crystal & symmetry & case & theory & volume [Å³/atom] \\
\hline
Sr2NF & I41/amd & - & r2SCAN & 18.9 \\
FeCoPtNi & No. 47 & +1% isotropic strain within the (001) plane & EAM (force field) & 11.8 \\